DFT results

compound; method; remark; result
amorphous As43S57; r2SCAN+rVV10; a learned potential made the glass; "constant-volume specific heat (harmonic approximation, 500 K) 0.476 J/(g K); constant-volume specific heat (harmonic approximation, 600 K) 0.481 J/(g K)"
53.8In₂O₃–46.2HfO₂ glass (mol%); r2SCAN+rVV10; a learned potential made the glass; "constant-volume specific heat (harmonic approximation, 500 K) 0.375 J/(g K); constant-volume specific heat (harmonic approximation, 600 K) 0.385 J/(g K)"
78.6Al₂O₃–21.4TiO₂ glass (mol%); r2SCAN+rVV10; a learned potential made the glass; "constant-volume specific heat (harmonic approximation, 100 K) 0.216 J/(g K); constant-volume specific heat (harmonic approximation, 150 K) 0.388 J/(g K); constant-volume specific heat (harmonic approximation, 200 K) 0.540 J/(g K); constant-volume specific heat (harmonic approximation, 250 K) 0.665 J/(g K); constant-volume specific heat (harmonic approximation, 300 K) 0.763 J/(g K); constant-volume specific heat (harmonic approximation, 400 K) 0.899 J/(g K)"
amorphous Co68Fe18B9Sc5; DFT-r2SCAN; a learned potential made the glass; "constant-volume specific heat (harmonic approximation, 100 K) 0.240 J/(g K); constant-volume specific heat (harmonic approximation, 150 K) 0.327 J/(g K); constant-volume specific heat (harmonic approximation, 200 K) 0.375 J/(g K); constant-volume specific heat (harmonic approximation, 250 K) 0.402 J/(g K); constant-volume specific heat (harmonic approximation, 300 K) 0.420 J/(g K); constant-volume specific heat (harmonic approximation, 400 K) 0.439 J/(g K)"
glassy Fe₈₁B₁₀P₉; DFT-r2SCAN; a learned potential made the glass; "constant-volume specific heat (harmonic approximation, 100 K) 0.241 J/(g K); constant-volume specific heat (harmonic approximation, 150 K) 0.337 J/(g K); constant-volume specific heat (harmonic approximation, 200 K) 0.392 J/(g K); constant-volume specific heat (harmonic approximation, 250 K) 0.425 J/(g K); constant-volume specific heat (harmonic approximation, 300 K) 0.446 J/(g K); constant-volume specific heat (harmonic approximation, 400 K) 0.470 J/(g K)"
Al₀.₅₆Hf₀.₃₃Si₀.₁₁O₀.₆₈₈N₀.₆₈₈ glass; r2SCAN+rVV10; a learned potential made the glass; "constant-volume specific heat (harmonic approximation, 100 K) 0.139 J/(g K); constant-volume specific heat (harmonic approximation, 150 K) 0.223 J/(g K); constant-volume specific heat (harmonic approximation, 200 K) 0.297 J/(g K); constant-volume specific heat (harmonic approximation, 250 K) 0.358 J/(g K); constant-volume specific heat (harmonic approximation, 300 K) 0.406 J/(g K); constant-volume specific heat (harmonic approximation, 400 K) 0.472 J/(g K)"
Si₅₃B₃₄H₁₃ glass (density 2.191 g/cm³); r2SCAN+rVV10; a learned potential made the glass; "constant-volume specific heat (harmonic approximation, 500 K) 1.07 J/(g K); constant-volume specific heat (harmonic approximation, 600 K) 1.13 J/(g K)"
B₀.₅Y₀.₃₂Al₀.₁₈O₁.₀₉₁N₀.₂₇₃ glass; r2SCAN+rVV10; a learned potential made the glass; "constant-volume specific heat (harmonic approximation, 500 K) 0.777 J/(g K); constant-volume specific heat (harmonic approximation, 600 K) 0.825 J/(g K)"
amorphous Ge48Sn13Te23Se16; r2SCAN+rVV10; a learned potential made the glass; "constant-volume specific heat (harmonic approximation, 100 K) 0.200 J/(g K); constant-volume specific heat (harmonic approximation, 150 K) 0.232 J/(g K); constant-volume specific heat (harmonic approximation, 200 K) 0.247 J/(g K); constant-volume specific heat (harmonic approximation, 250 K) 0.255 J/(g K); constant-volume specific heat (harmonic approximation, 300 K) 0.259 J/(g K); constant-volume specific heat (harmonic approximation, 400 K) 0.264 J/(g K)"
As₁₁Ge₅Se₈₄ glass; r2SCAN+rVV10; a learned potential made the glass; "constant-volume specific heat (harmonic approximation, 500 K) 0.313 J/(g K); constant-volume specific heat (harmonic approximation, 600 K) 0.315 J/(g K)"
amorphous Zr57Sc35Sr8 oxide; r2SCAN+rVV10; a learned potential made the glass; "constant-volume specific heat (harmonic approximation, 100 K) 0.195 J/(g K); constant-volume specific heat (harmonic approximation, 150 K) 0.311 J/(g K); constant-volume specific heat (harmonic approximation, 200 K) 0.400 J/(g K); constant-volume specific heat (harmonic approximation, 250 K) 0.465 J/(g K); constant-volume specific heat (harmonic approximation, 300 K) 0.511 J/(g K); constant-volume specific heat (harmonic approximation, 400 K) 0.569 J/(g K)"
25.8Al₂O₃–48.5SnO₂–15.2In₂O₃–10.6Ga₂O₃ glass (mol%); r2SCAN+rVV10; a learned potential made the glass; "constant-volume specific heat (harmonic approximation, 500 K) 0.546 J/(g K); constant-volume specific heat (harmonic approximation, 600 K) 0.567 J/(g K)"